With DFT (r2SCAN), we obtain for Y₃PdZn₃Si₂ [P6̄2m] a r.m.s. band velocity at the Fermi level of 0.35 ×10⁶ m/s, an Allen–Dynes logarithmically averaged phonon energy of 15 meV, a λ-weighted rms phonon frequency √⟨ω²⟩ of 19 meV, a λ⟨(ħω)²⟩ of 160 meV², a phonon energy at which the cumulative electron-phonon coupling λ(ω) reaches half its total of 15 meV and an energy of the highest-frequency phonon mode of 40 meV.